Computed values

r2SCAN with HSE06's shift predicts that amorphous 35.1Ga2O3–64.9ZnO (mol%) (remark: a learned potential made the glass) has a n (λ = 633 nm) of 1.926. r2SCAN with HSE06's shift gives amorphous 46.5ZnO–16.3In2O3–20.9HfO2–16.3GeO2 (mol%) (remark: a learned potential made the glass) a n (λ = 633 nm) of 2.019. r2SCAN with HSE06's shift predicts that amorphous 85.4ZnO–8.1Ga2O3–6.5WO3 (mol%) (remark: a learned potential made the glass) has a n (λ = 633 nm) of 2.040. r2SCAN with HSE06's shift predicts that amorphous In41Sn32Zn27 oxide (remark: a learned potential made the glass) has a n (λ = 633 nm) of 2.108. r2SCAN with HSE06's shift gives amorphous 75SnO2–25ZnO (mol%) (remark: a learned potential made the glass) a n (λ = 633 nm) of 2.092. r2SCAN with HSE06's shift gives amorphous 62Ga2O3–38Al2O3 (mol%) (remark: a learned potential made the glass) a n (λ = 633 nm) of 1.812. r2SCAN with HSE06's shift predicts that a-Si44H33N23 (2.417 g/cc) (remark: a learned potential made the glass; this method failed a lab check: refractive index) has a n (λ = 633 nm) of 2.767. r2SCAN with HSE06's shift predicts that amorphous 28.2Ga2O3–34.6ZnO–20.5SiO2–16.7SnO2 (mol%) (remark: a learned potential made the glass) has a n (λ = 633 nm) of 1.856. r2SCAN with HSE06's shift gives a-Si65N25H10 (2.243 g/cc) (remark: a learned potential made the glass; this method failed a lab check: refractive index) a n (λ = 633 nm) of 3.262. r2SCAN with HSE06's shift gives amorphous 75.8ZnO–13.7Ga2O3–10.6In2O3 (mol%) (remark: a learned potential made the glass) a n (λ = 633 nm) of 2.048. r2SCAN with HSE06's shift gives amorphous 46.9ZnO–41.3SnO2–11.7In2O3 (mol%) (remark: a learned potential made the glass) a n (λ = 633 nm) of 2.096. r2SCAN with HSE06's shift predicts that amorphous 78ZnO–22In2O3 (mol%) (remark: a learned potential made the glass) has a n (λ = 633 nm) of 2.173.